Computed values

Task: estimate the r²SCAN result for AgBO₂ (space group I-42d) (at 300 kelvin).
Answer: 50% quantile of the κL-weighted phonon frequency distribution for a 100 nm grain size 212 cm^-1 and 90% quantile of the κL-weighted phonon frequency distribution for a 100 nm grain size 456 cm^-1

Task: estimate the r²SCAN result for BaLaBS₄ (space group P2₁/m) (at 300 kelvin).
Answer: 50% quantile of the κL-weighted phonon frequency distribution for a 100 nm grain size 40 cm^-1 and 90% quantile of the κL-weighted phonon frequency distribution for a 100 nm grain size 200 cm^-1

Q: What does r2SCAN+U give for MoPO₄ (space group Cmcm) (at 600 kelvin)?
A: The 50% quantile of the κL-weighted phonon frequency distribution for a 100 nm grain size is 105 cm^-1 and the 90% quantile of the κL-weighted phonon frequency distribution for a 100 nm grain size is 242 cm^-1.

Task: estimate the r2SCAN+U+rVV10 result for Mo₂O₅ (space group Pmmn) (at 300 kelvin).
Answer: 50% quantile of the κL-weighted phonon frequency distribution for a 100 nm grain size 107 cm^-1 and 90% quantile of the κL-weighted phonon frequency distribution for a 100 nm grain size 517 cm^-1

Task: estimate the r²SCAN result for SrCuP₂O₇ (space group P2₁/c) (at 600 kelvin).
Answer: 50% quantile of the κL-weighted phonon frequency distribution for a 100 nm grain size 59 cm^-1 and 90% quantile of the κL-weighted phonon frequency distribution for a 100 nm grain size 219 cm^-1

Task: estimate the r²SCAN result for monoclinic Y₂MoO₆ (at 600 kelvin).
Answer: 50% quantile of the κL-weighted phonon frequency distribution for a 100 nm grain size 70 cm^-1 and 90% quantile of the κL-weighted phonon frequency distribution for a 100 nm grain size 335 cm^-1

Task: estimate the r2SCAN+rVV10 result for ordered AgInTe₀.₅Se₁.₅ (space group C2) (at 300 kelvin).
Answer: 50% quantile of the κL-weighted phonon frequency distribution for a 100 nm grain size 34 cm^-1 and 90% quantile of the κL-weighted phonon frequency distribution for a 100 nm grain size 88 cm^-1

Q: What does r²SCAN give for ordered Mg₀.₂₅Zn₀.₇₅S (space group Pm) (at 600 kelvin)?
A: The 50% quantile of the κL-weighted phonon frequency distribution for a 100 nm grain size is 61 cm^-1 and the 90% quantile of the κL-weighted phonon frequency distribution for a 100 nm grain size is 127 cm^-1.

Q: What does r²SCAN give for SbB3O6 (space group C2) (at 600 K)?
A: The 90% quantile of the κL-weighted phonon frequency distribution for a 100 nm grain size is 654 cm^-1.

Q: What does r²SCAN give for NaHgPO₄ (space group Cmcm) (at 300 kelvin)?
A: The 50% quantile of the κL-weighted phonon frequency distribution for a 100 nm grain size is 64 cm^-1.

Task: estimate the r²SCAN result for La4MnOS6 (space group P63mc) (at 300 K).
Answer: 50% quantile of the κL-weighted phonon frequency distribution for a 100 nm grain size 57 cm^-1 and 90% quantile of the κL-weighted phonon frequency distribution for a 100 nm grain size 199 cm^-1

Q: What does r²SCAN give for ordered Mg₀.₇₅Cd₀.₂₅O (space group Pmmm) (at 300 kelvin)?
A: The 50% quantile of the κL-weighted phonon frequency distribution for a 100 nm grain size is 135 cm^-1 and the 90% quantile of the κL-weighted phonon frequency distribution for a 100 nm grain size is 377 cm^-1.

Q: What does r2SCAN+U give for Cr2O(PO4) (space group C2/c) (at 300 K)?
A: The 50% quantile of the κL-weighted phonon frequency distribution for a 100 nm grain size is 125 cm^-1 and the 90% quantile of the κL-weighted phonon frequency distribution for a 100 nm grain size is 297 cm^-1.

Q: What does r²SCAN give for Lu2O2(O2) (space group C2/m) (at 600 K)?
A: The 50% quantile of the κL-weighted phonon frequency distribution for a 100 nm grain size is 92 cm^-1 and the 90% quantile of the κL-weighted phonon frequency distribution for a 100 nm grain size is 183 cm^-1.

Q: What does r²SCAN give for moskvinite-(Y) (KNa₂YSi₆O₁₅) (at 300 kelvin)?
A: The 90% quantile of the κL-weighted phonon frequency distribution for a 100 nm grain size is 245 cm^-1.

Q: What does r2SCAN+U give for MnGaMoO6 (space group P42nm) (at 300 K)?
A: The 50% quantile of the κL-weighted phonon frequency distribution for a 100 nm grain size is 123 cm^-1 and the 90% quantile of the κL-weighted phonon frequency distribution for a 100 nm grain size is 266 cm^-1.

Task: estimate the r2SCAN+U result for CdV₂(P₂O₇)₂ (space group P-1) (at 300 kelvin).
Answer: 50% quantile of the κL-weighted phonon frequency distribution for a 100 nm grain size 117 cm^-1 and 90% quantile of the κL-weighted phonon frequency distribution for a 100 nm grain size 387 cm^-1

Q: What does r²SCAN give for Lu3(SeO3)4F (space group P63) (at 300 K)?
A: The 50% quantile of the κL-weighted phonon frequency distribution for a 100 nm grain size is 40 cm^-1 and the 90% quantile of the κL-weighted phonon frequency distribution for a 100 nm grain size is 135 cm^-1.

Q: What does r2SCAN+U give for Pr₂NiO₄ (space group P4₂/ncm) (at 300 kelvin)?
A: The 50% quantile of the κL-weighted phonon frequency distribution for a 100 nm grain size is 71 cm^-1 and the 90% quantile of the κL-weighted phonon frequency distribution for a 100 nm grain size is 300 cm^-1.

Task: estimate the r²SCAN result for CuGeF₆ (space group P-1) (at 300 kelvin).
Answer: 50% quantile of the κL-weighted phonon frequency distribution for a 100 nm grain size 76 cm^-1 and 90% quantile of the κL-weighted phonon frequency distribution for a 100 nm grain size 317 cm^-1

Task: estimate the r2SCAN+rVV10 result for AcSI (space group R-3m) (at 300 kelvin).
Answer: 50% quantile of the κL-weighted phonon frequency distribution for a 100 nm grain size 42 cm^-1 and 90% quantile of the κL-weighted phonon frequency distribution for a 100 nm grain size 95 cm^-1

Task: estimate the r²SCAN result for YMoN₃ (space group Pmc2₁) (at 300 kelvin).
Answer: 50% quantile of the κL-weighted phonon frequency distribution for a 100 nm grain size 100 cm^-1 and 90% quantile of the κL-weighted phonon frequency distribution for a 100 nm grain size 326 cm^-1

Task: estimate the r2SCAN+rVV10 result for Ba₃FeS₅ (space group Pnma) (at 300 kelvin).
Answer: 50% quantile of the κL-weighted phonon frequency distribution for a 100 nm grain size 37 cm^-1 and 90% quantile of the κL-weighted phonon frequency distribution for a 100 nm grain size 159 cm^-1

Q: What does r2SCAN+rVV10 give for Ag2ScAlTe4 (space group I-4) (at 300 K)?
A: The 50% quantile of the κL-weighted phonon frequency distribution for a 100 nm grain size is 30 cm^-1 and the 90% quantile of the κL-weighted phonon frequency distribution for a 100 nm grain size is 83 cm^-1.

Task: estimate the r2SCAN+U result for LaCr(PO4)2 (space group P-3) (at 300 K).
Answer: 50% quantile of the κL-weighted phonon frequency distribution for a 100 nm grain size 147 cm^-1 and 90% quantile of the κL-weighted phonon frequency distribution for a 100 nm grain size 373 cm^-1

Task: estimate the r2SCAN+rVV10 result for Cu2WSe4 (space group I-42m) (at 600 K).
Answer: 50% quantile of the κL-weighted phonon frequency distribution for a 100 nm grain size 44 cm^-1 and 90% quantile of the κL-weighted phonon frequency distribution for a 100 nm grain size 90 cm^-1